r2SCAN+rVV10 predicts that GdIn6GaSe20 (space group P21) has a crystallographic density D_x of 5.26 g/cm3, an E_compound − E_competing phases of 77 meV per atom and a cohesive energy of 3.30 eV per atom.

r²SCAN gives WCuSi (space group Ibam) a crystallographic density D_x of 11.48 g/cm3, an E_compound − E_competing phases of 79 meV per atom, a cohesive energy of 5.59 eV per atom and a density of states at the Fermi level of 0.27 per eV per atom.

r2SCAN+rVV10 gives amorphous Sn20.4Ga10.6W3.1O65.9 (remark: a learned potential made the glass) a mass density ρ_m of 6.37 g/cm3.

r2SCAN+rVV10 predicts that La5Sb4P (space group R-3m) has a crystallographic density D_x of 6.05 g/cm3, an E_compound − E_competing phases of 20 meV per atom, a cohesive energy of 5.15 eV per atom and a density of states at the Fermi level of 0.07 per eV per atom.

r²SCAN gives Cs3Cu3P2 (space group R-3m) a crystallographic density D_x of 4.68 g/cm3, an E_compound − E_competing phases of -37 meV per atom and a cohesive energy of 2.95 eV per atom.

GGA-PBEsol gives Ti2TaGe3 (space group Pmmm) a crystallographic density D_x of 8.766 g/cm3, an average nearest-neighbor distance of 2.762 Å, a length of lattice vector a of 2.891 Å, a cell parameter along the b axis of 3.735 Å, a unit cell dimension c of 8.675 Å and an average Ge-site bond length (12 nearest neighbors) of 2.810 Å.

r²SCAN gives amorphous FeTiBP (atomic ratio Fe:Ti:B:P = 61:9:7:23) (remark: a learned potential made the glass) a dens. of 6.511 g/cm3 and an E_form of -0.239 eV per atom.

r²SCAN gives Nb7S8 (space group P3m1) a crystallographic density D_x of 5.93 g/cm3.

In experiments on W2C (hexagonal close-packed, P63/mmc), the density is 17.34 g/cm³ (X-ray density). In experiments on W2C (hexagonal), the cohesive energy is 8.44 eV per atom (atomization energy from thermochemical data at 298 K). r²SCAN predicts that zeta-Fe2N-type ditungsten carbide has a crystallographic density D_x of 16.89 g/cm3, an E_compound − E_competing phases of 110 meV per atom, a cohesive energy of 7.86 eV per atom and a density of states at the Fermi level of 0.45 per eV per atom.

r2SCAN+rVV10 gives Ba2Rh2In (space group C2/c) a crystallographic density D_x of 7.50 g/cm3, an E_compound − E_competing phases of -23 meV per atom, a cohesive energy of 4.16 eV per atom and a density of states at the Fermi level of 0.50 per eV per atom.

r²SCAN gives BaPdSe3 (space group P63/mmc) a crystallographic density D_x of 6.081 g/cm3, an average nearest-neighbor distance of 2.717 Å, a length of lattice vector a of 6.926 Å, a unit cell dimension c of 6.319 Å and an average Se-site bond length (2 nearest neighbors) of 2.531 Å.

GGA-PBEsol gives Hf3ZrRh2 (space group P4/mmm) a crystallographic density D_x of 12.50 g/cm3, an average nearest-neighbor distance of 2.840 Å, a length of lattice vector a of 3.265 Å, a unit cell dimension c of 10.38 Å and an average Zr-site bond length (14 nearest neighbors) of 3.210 Å.

r²SCAN predicts that Al4S4TeSe (space group Imm2) has a crystallographic density D_x of 2.920 g/cm3, an average nearest-neighbor distance of 2.312 Å, a length of lattice vector a of 6.891 Å, a cell parameter along the b axis of 7.091 Å, a unit cell dimension c of 10.31 Å and an average bond length from Se to its 2 closest atoms of 2.342 Å.

r²SCAN gives PdPt5Cu2 (space group I4/mmm) a crystallographic density D_x of 17.52 g/cm3, an average nearest-neighbor distance of 2.666 Å, a length of lattice vector a of 3.883 Å, a unit cell dimension c of 15.20 Å, an average bond length from Pt to its 12 closest atoms of 2.737 Å and an average bond length from Pd to its 12 closest atoms of 2.777 Å.

r²SCAN predicts that Gd4Cu2O (space group I4/mmm) has a crystallographic density D_x of 8.26 g/cm3, an E_compound − E_competing phases of 87 meV per atom, a cohesive energy of 4.72 eV per atom and a density of states at the Fermi level of 0.85 per eV per atom.

r²SCAN gives CoNiIr4Si4 (space group P-3m1) (2/2 superlattice) a crystallographic density D_x of 12.50 g/cm3, an average nearest-neighbor distance of 2.375 Å, a length of lattice vector a of 3.917 Å, a unit cell dimension c of 19.98 Å, an average bond length from Ni to its 6 closest atoms of 2.443 Å and an average bond length from Co to its 6 closest atoms of 2.434 Å.

r²SCAN predicts that Hf2ZrMoSi2 (space group Fmm2) has a crystallographic density D_x of 9.489 g/cm3, an average nearest-neighbor distance of 2.672 Å, a length of lattice vector a of 5.182 Å, a cell parameter along the b axis of 8.872 Å, a unit cell dimension c of 9.140 Å and an average Mo-site bond length (15 nearest neighbors) of 3.105 Å.

r²SCAN predicts that RhCuAl4 (space group C2/m) has a crystallographic density D_x of 5.414 g/cm3, an average nearest-neighbor distance of 2.612 Å, a length of lattice vector a of 8.570 Å, a cell parameter along the b axis of 3.571 Å, a unit cell dimension c of 5.852 Å and a β angle of the conventional unit cell of 110.0 degrees.

r2SCAN+rVV10 gives ScMg2Sn (space group I4/mmm) a crystallographic density D_x of 3.91 g/cm3, an E_compound − E_competing phases of 151 meV per atom, a cohesive energy of 3.10 eV per atom and a density of states at the Fermi level of 0.68 per eV per atom.

r²SCAN gives AlSi2C2N (space group Pmn21) a crystallographic density D_x of 3.23 g/cm3 and a cohesive energy of 6.19 eV per atom.

r²SCAN predicts that Sc2Ti2O7 (space group C2/m) has a crystallographic density D_x of 3.43 g/cm3 and a cohesive energy of 6.95 eV per atom.

r²SCAN gives Sr3Ti4Si16N28 (space group P-43m) a crystallographic density D_x of 3.90 g/cm3, an E_compound − E_competing phases of 111 meV per atom, a cohesive energy of 5.88 eV per atom and a density of states at the Fermi level of 0.14 per eV per atom.

r²SCAN gives Mn3Zn2Ge5 (space group Aem2) a crystallographic density D_x of 6.83 g/cm3, an E_compound − E_competing phases of 250 meV per atom, a cohesive energy of 3.05 eV per atom and a density of states at the Fermi level of 0.37 per eV per atom.

r2SCAN+U predicts that Ca2LaMn2FeO9 (space group P-3c1) has a crystallographic density D_x of 5.32 g/cm3 and an E_compound − E_competing phases of 7 meV per atom.